Simulation summary

DFT (PBE) gives rhombohedral gallium fluoride [R-3c, #167] a volume of the conventional unit cell (hexagonal axes, 24 atoms) of 300.5 Å³.

DFT (r2SCAN) predicts that Pd6AlSb [Cmmm] has a volume of the unit cell (Z = 6) of 736.5 Å³.

DFT (r2SCAN) predicts that rhombohedral La4Pd3Sn4 [R3, #146] has a volume of the conventional unit cell (hexagonal axes) of 884.7 Å³ and a number of formula units Z of 3.

PET-OMat-S (machine-learned potential) predicts that tetragonal Sc5Co4Pt [P4/mmm, #123] has a unit cell volume of 158.1 Å³ and a number of atoms in the cell of 10.

r²SCAN+rVV10 predicts that hexagonal AgTaS2 [P6_3mc, #186] has a unit cell volume (Z = 2) of 142.6 Å³.

DFT (r2SCAN) gives trigonal CaTiWO6 [P-31c, #163] a unit cell volume (18 atoms) of 227.2 Å³.

MACE-MPA-0 (machine-learned potential) gives monoclinic MgZnO2 [Cm, #8] a cell volume of 294.6 Å³, a number of formula units Z of 6 and a volume per atom of 12.27 Å³.

r²SCAN+rVV10 gives orthorhombic germanium ditelluride [Fdd2, #43] a conventional cell volume of 2628 Å³ and a number of atoms in the cell of 72.

DFT (r2SCAN) predicts that orthorhombic NbMo2Si6 [C222, #21] has a conventional cell volume (Z = 2) of 246.6 Å³.

DFT (r2SCAN) predicts that orthorhombic TiV2W [Immm, #71] has a unit cell volume (8 atoms) of 118.4 Å³.

r²SCAN+U predicts that orthorhombic lithium nickel silicate [Pmn2_1, #31] has a cell volume V (Z = 2) of 160.0 Å³.

r²SCAN+rVV10 predicts that hexagonal AlZr3N2 [P6_3/mmc, #194] has a unit cell volume (12 atoms) of 177.7 Å³.

DFT (r2SCAN) predicts that NaYS2 [R-3m] has a unit-cell volume (hexagonal axes) of 270.7 Å³ and a number of atoms in the cell of 12.

GFN1-xTB (tight binding) gives tetragonal B2AsN [P-4m2, #115] a conventional cell volume (Z = 3) of 111.8 Å³.

DFT (PBEsol) predicts that IrB2 [P63/mmc] has a unit cell volume (6 atoms) of 56.36 Å³.

TM predicts that cubic HfNiZn2 [F-43m, #216] has a cell volume of 226.2 Å³, a number of atoms in the cell of 16 and a volume per atom of 14.14 Å³.

DFT (r2SCAN) predicts that tetragonal BaSr2CaMg4Co4Ge8 [I4/mmm, #139] has a unit cell volume of 811.1 Å³, a number of formula units Z of 2 and a volume per atom of 20.28 Å³.

r²SCAN+D4 predicts that orthorhombic In2GaBAs4 [Pmm2, #25] has a cell volume V (Z = 1) of 181.2 Å³.

optPBE-vdW gives orthorhombic TaCoNiAl5 [Pmm2, #25] a cell volume V (Z = 1) of 114.1 Å³ and a volume per atom of 14.26 Å³.

DFT (r2SCAN) gives NdMnSbO [P4/nmm] a unit cell volume (8 atoms) of 167.4 Å³.

PET-OMAD-S (machine-learned potential) predicts that CaCdZnSe3 [Imm2] has a unit cell volume of 335.1 Å³ and a number of formula units Z of 2.

DFT (r2SCAN) predicts that orthorhombic KNaCoN [Pmmm, #47] has a cell volume V of 96.56 Å³ and a number of formula units Z of 1.

DFT (r2SCAN) predicts that hexagonal AuCd [P6_3/mmc, #194] has a unit cell volume (Z = 2) of 88.66 Å³.

r²SCAN+rVV10 predicts that CsNaGe2Br6 [C2/c] has a unit cell volume (40 atoms) of 1376 Å³ and a volume per atom of 34.40 Å³.

DFT (r2SCAN) gives ThRu2B2 [Fddd] a unit-cell volume (Z = 8) of 594.4 Å³ and a volume per atom of 14.86 Å³.

DFT (PBEsol) gives cubic BaMnAl3 [Pm-3m, #221] a cell volume V (Z = 1) of 104.8 Å³.

PET-OMAD-S (machine-learned potential) predicts that WNb3C4 [P-6m2] has a volume of the unit cell of 88.40 Å³ and a number of atoms in the cell of 8.

r²SCAN+rVV10 predicts that orthorhombic FeNiCo2Ge8 [Immm, #71] has a cell volume (Z = 2) of 397.2 Å³.

DFT (r2SCAN) gives tetragonal MgZrZn [P4/nmm, #129] a conventional cell volume (6 atoms) of 117.0 Å³.

DFT (r2SCAN) predicts that orthorhombic ZrNbAs [Pnma, #62] has a volume of the unit cell (12 atoms) of 219.2 Å³ and a volume per atom of 18.27 Å³.

DFT (r2SCAN) predicts that tetragonal Cu2CdSiS4 [I-42m, #121] has a cell volume V (16 atoms) of 305.3 Å³.

DFT (PBEsol) gives cubic Ti3Pt2AuO [Fd-3m, #227] a cell volume of 1595 Å³ and a number of formula units Z of 16.